First-principles data

[r2SCAN+SOC] LaGaSiN (P4/nmm): unit-cell volume = 142.8 Å³, number of atoms in the cell = 8, volume per atom = 17.85 Å³
[HSE06] HfGeO4 (Cmmm): unit-cell volume = 130.1 Å³, number of formula units Z = 2
[LDA] SnS (P21/m): unit-cell volume (Z = 2) = 89.39 Å³
[MACE-MPA-0 (machine-learned potential)] Cu₄SnP₁₀ (R3m): unit-cell volume (hexagonal axes) = 816.9 Å³, number of formula units Z = 3
[BLYP] α-alumina: unit-cell volume (hexagonal axes, Z = 6) = 267.0 Å³
[r2SCAN] Ta₄Sn₂GeC₂ (P6̄m2): unit-cell volume (Z = 1) = 145.6 Å³
[PET-OMAD-S (machine-learned potential)] Ag4Al3In (P-6m2): unit-cell volume = 136.4 Å³, number of formula units Z = 1
[HSE06] Li₄Mn₈Fe₃AlO₁₆ (P4̄m2): unit-cell volume = 384.3 Å³, number of atoms in the cell = 32
[PBE] antifluorite diiridium phosphide: unit-cell volume (Z = 4) = 174.6 Å³
[optB86b-vdW] tetragonal CsAuI₃ perovskite: unit-cell volume = 807.6 Å³, number of atoms in the cell = 20, volume per atom = 40.38 Å³
[PBE] ZrBrCl (Pnma): unit-cell volume = 338.8 Å³, number of formula units Z = 4
[r2SCAN] trimanganese silicide (Mn₃Si) (I4̄): unit-cell volume = 439.7 Å³, number of formula units Z = 8
[GFN1-xTB (tight binding)] AgCuCl₂ (P3m1): unit-cell volume (4 atoms) = 94.78 Å³
[PBE] PrNi₃Ga₂ (P6̄2m): unit-cell volume (18 atoms) = 284.6 Å³, volume per atom = 15.81 Å³
[r2SCAN] La3Zn3Si2 (Cmcm): unit-cell volume (32 atoms) = 736.3 Å³
[r2SCAN] LiSc₄Ru₂Al (P4/mmm): unit-cell volume (8 atoms) = 146.0 Å³
[PBE] RhRu₂ (P3̄m1): unit-cell volume = 41.77 Å³, number of formula units Z = 1
[Stillinger-Weber (force field)] Cd₄SSeTe₂ (R3m): unit-cell volume (hexagonal axes) = 718.3 Å³, number of atoms in the cell = 24
[r2SCAN] La₄Ru₂Cu (Cm): unit-cell volume = 764.4 Å³, number of formula units Z = 4
[BEEF-vdW] MgCu2SiSTe3 (Cm): unit-cell volume (16 atoms) = 421.2 Å³, volume per atom = 26.32 Å³
[r2SCAN] Ba₃RhAs₃ (Cmcm): unit-cell volume = 852.0 Å³, number of formula units Z = 4
[PBE+D3(BJ)] silver chloride (AgCl) (P6₃mc): unit-cell volume = 107.6 Å³, number of formula units Z = 2
[r2SCAN+D3(BJ)] C₂CuN₂S₂ (P2₁/c): unit-cell volume (14 atoms) = 243.9 Å³
[r2SCAN+D3(BJ)] LiAgTeBr₆ (R3): unit-cell volume (hexagonal axes, Z = 3) = 768.0 Å³